Within DFT (PBEsol), CuAl5 (P2/m) is found to have a lowest ω_opt(Γ) (< 0 if imaginary) of 69.15 cm⁻¹.